DFT results

DFT-r2SCAN gives a neutral scandium monovacancy (site 1 of 4) in Sc4GaAl2N7 (space group Cm, monoclinic) (pure-element reservoirs, 28-atom supercell) a defect formation enthalpy ΔHf of 10.04 eV.